At the r2SCAN level, BaAg2O4 in I4_1/a, no. 88 shows a conventional cell volume of 422.8 Å³, a number of atoms in the cell of 28 and a volume per atom of 15.10 Å³. According to r2SCAN, ilmenite-type NaMgCl3 has a conventional cell volume (hexagonal axes, 30 atoms) of 678.0 Å³ and a volume per atom of 22.60 Å³. According to PBE+D3(BJ), AlBN2 in Amm2 has a conventional cell volume of 279.0 Å³ and a number of atoms in the cell of 24. At the r2SCAN level, hcp Ag in P6_3/mmc, no. 194 shows a conventional cell volume (2 atoms) of 34.74 Å³ and a volume per atom of 17.37 Å³. At the r2SCAN+rVV10 level, Pb4GeSn3 in P-43m shows a conventional cell volume of 290.1 Å³ and a number of atoms in the cell of 8. At the HISS+SOC level, TaN in P6_3/mmc, no. 194 shows a conventional cell volume (4 atoms) of 42.17 Å³ and a volume per atom of 10.54 Å³. At the LDA level, rhombohedral KNbO3 shows a conventional cell volume (hexagonal axes) of 186.5 Å³ and a number of atoms in the cell of 15. At the PET-OMat-S (machine-learned potential) level, H2MnFeO4 in Pmc2_1, no. 26 shows a conventional cell volume (16 atoms) of 142.5 Å³ and a volume per atom of 8.904 Å³. At the LDA level, SnAsBr in P3m1 shows a conventional cell volume (Z = 1) of 78.93 Å³. At the PBE level, Cd2SSe in P3m1, no. 156 shows a conventional cell volume (4 atoms) of 111.7 Å³ and a volume per atom of 27.93 Å³. At the HSE06 level, YSi2 in Fddd, no. 70 shows a conventional cell volume (24 atoms) of 457.3 Å³. According to LDA, InSb has a conventional cell volume (8 atoms) of 269.7 Å³. At the r2SCAN level, InReO4 in I41/a shows a conventional cell volume of 420.5 Å³ and a number of formula units Z of 4. At the LDA level, Ge2SSe3 in P3m1, no. 156 shows a conventional cell volume (6 atoms) of 125.7 Å³. According to PBEsol, RhNiCuAl3 in Amm2, no. 38 has a conventional cell volume of 152.5 Å³ and a number of atoms in the cell of 12. At the PET-OMAD-S (machine-learned potential) level, CaLa3 in Pm-3m, no. 221 shows a conventional cell volume (4 atoms) of 143.0 Å³. At the MACE-MPA-0 (machine-learned potential) level, UAs in Pm-3m, no. 221 shows a conventional cell volume (Z = 1) of 42.54 Å³. According to vdW-DF3-opt1, HfNb3C2P2 in P3m1, no. 156 has a conventional cell volume of 110.2 Å³ and a number of formula units Z of 1. According to r2SCAN, LaCoN3 in P4bm, no. 100 has a conventional cell volume (20 atoms) of 236.6 Å³. According to r2SCAN, Ca4AuSb3 in C2/m has a conventional cell volume of 981.8 Å³ and a number of formula units Z of 4. At the LDA level, CuAu-ordered CuGaS2 shows a conventional cell volume of 70.72 Å³, a number of formula units Z of 1 and a volume per atom of 17.68 Å³. According to r2SCAN, CaMg30NbO32 in P4/mmm, no. 123 has a conventional cell volume of 613.1 Å³ and a number of atoms in the cell of 64. At the PBE level, Sn3Ge3As8 in R-3m shows a conventional cell volume (hexagonal axes) of 1070 Å³ and a number of atoms in the cell of 42. According to PET-OMat-S (machine-learned potential), Al2InGaTe3Se in Immm, no. 71 has a conventional cell volume of 413.5 Å³ and a number of formula units Z of 2. According to PBE, Ta2Nb2WGe5 in R-3m, no. 166 has a conventional cell volume (hexagonal axes) of 540.9 Å³ and a number of formula units Z of 3. According to PBE, FeCoPdB in I-4, no. 82 has a conventional cell volume (32 atoms) of 346.6 Å³. According to PBEsol, AlCu in Pm-3m, no. 221 has a conventional cell volume (2 atoms) of 25.92 Å³ and a volume per atom of 12.96 Å³. At the r2SCAN level, YTiGe in I4/mmm, no. 139 shows a conventional cell volume (Z = 4) of 254.1 Å³ and a volume per atom of 21.17 Å³. According to r2SCAN+rVV10, ErCoSi2 in I4_1/amd, no. 141 has a conventional cell volume (32 atoms) of 498.9 Å³. According to r2SCAN+rVV10, PtSSe in Pmn2_1, no. 31 has a conventional cell volume of 247.6 Å³ and a number of formula units Z of 4. According to LDA, α-SnO has a conventional cell volume of 66.64 Å³ and a number of formula units Z of 2. According to r2SCAN, CaSc2Rh3 in P4/mmm, no. 123 has a conventional cell volume of 105.2 Å³ and a number of formula units Z of 1.